Within r2SCAN+SOC, holes in As3BiS6 [No. 11] (remark: The undoped crystal's own electrons and holes change the coefficient by 10 μV/K or more up to 10¹⁹ per cm³ at 900 K, and the second set's often at heavier doping and lower temperature too. Those values hang on the gap, and on giving electrons and holes the same relaxation time. r2SCAN usually makes a gap too narrow. HSE06 gives these bands a gap of 1.26 eV) is found to have a S at carrier concentration 1e+18 cm⁻³ and T = 600 K of 648 μV K⁻¹, a S at carrier concentration 1e+19 cm⁻³ and T = 600 K of 453 μV K⁻¹, a S at carrier concentration 1e+20 cm⁻³ and T = 600 K of 256 μV K⁻¹ and a S at carrier concentration 1e+21 cm⁻³ and T = 600 K of 81 μV K⁻¹.
MnPd4 [No. 87] was studied in DFT-r2SCAN, where its B0 equals 166 GPa.
Al2O9V4 [No. 15] was studied in r2SCAN+U, where its E_f(V_O) at the surface equals 5.09 eV.
Within r2SCAN with HSE06 band edges, Al on Ge's site in Ca2Ge7O16 [P-4b2] (site 4g at 0.37 0.87 0) is found to have a transition level ε(-/0) measured from the VBM of 1.68 eV and a transition level ε(-/0) measured down from the CBM of 3.37 eV.
MgCoPd6 [P4/mmm] was studied in r2SCAN+SOC, where its magneto-crystalline anisotropy energy density K_MCA equals 0.65 MJ/m³, its magnetic anisotropy ΔE equals 0.48 meV per magnetic atom, its magnetic hardness parameter κ equals 2.74, its theoretical maximum energy product equals 22 kJ/m³ and its μ₀M_spin equals 0.33 T.
rock-salt CdS [Fm-3m] (+0.5% biaxial strain in the (110) plane) was studied in DFT-PBEsol, where its lowest ω_opt(Γ) (< 0 if imaginary) equals 132.4 cm^-1.
Within DFT-HSE06, Pt3S6Se2 [No. 1] is found to have a density of states within about 0.4 eV of the Fermi energy of 0.277 states/eV per atom.
As2CaRh2 [No. 129] was studied in DFT-r2SCAN, where its CIELAB lightness equals 76, its CIELAB a* (+ red, − green) equals 1, its yellowness (b*) equals 8 and its C* value in CIELAB color space equals 8.
The zirconium–fluorine complex (Zr_La–F_O) in hexagonal La2O3 [No. 164] was studied in DFT-HSE06, where its spin magnetic moment in the +2 charge state equals 0 μB, its spin magnetic moment in the +1 charge state equals 1 μB and its spin magnetic moment in the 0 charge state equals 0 μB.
strontianite (CO3Sr) [No. 62] was studied in DFT-HSE06, where its calculated band-gap energy equals 6.45 eV.
CCrGaV [No. 156] (ordered P3m1 structure with 33% unlike-atom pairs) was studied in DFT-PBEsol, where its density of states within about 0.4 eV of the Fermi energy equals 0.765 states/eV per atom and its relative energy E_rel (reference: P63mc ordering) equals 0.823 meV atom⁻¹.
Within DFT-r2SCAN, Ta2GeC [P63/mmc] is found to have a magnitude of e²qQ/h at the Ge site of 51.8 MHz, a highest pure quadrupole resonance frequency of germanium of 8.63 MHz, a Vzz(C) of -0.06 ×10²¹ V/m² and a C-site field-gradient asymmetry parameter of 0.00.
EuMoO4 [I41/a] was studied in DFT-r2SCAN, where its Fermi-level density of states equals 0.23 per eV per atom.
Within r2SCAN+rVV10, SnTe2 [No. 164] is found to have a free-carrier plasma frequency of 2.19 eV, a Fermi-surface rms average of vF of 4.35 ×10⁵ m/s, a ρ0λ product of 49.1 ×10⁻¹⁶ Ω m², a minimum unscreened plasma frequency of 2.02 eV, a highest plasma frequency ωp in any direction of 2.48 eV and a resistivity–mean free path product along the best axis of 37.0 ×10⁻¹⁶ Ω m².
Within r2SCAN+rVV10, an atomically thin sheet of Nb2S3Te (uniaxially strained by -1.6% along a shortest lattice vector) is found to have a density of states within about 0.2 eV of the Fermi energy of 0.775 states/eV per atom.
Co4Pd9Ti11 [No. 65] was studied in DFT-r2SCAN, where its ρλ product along the least favorable axis equals 24.7 ×10⁻¹⁶ Ω m² and its spin polarization of the current equals 14 %.